Task: estimate the HSE06 result for YSeF (space group P63/mmc).
Answer: cell volume V (Z = 4) 256.5 Å³

Task: estimate the r²SCAN result for MoN2 (space group P63/mmc).
Answer: conventional cell volume 56.64 Å³ and number of atoms in the cell 6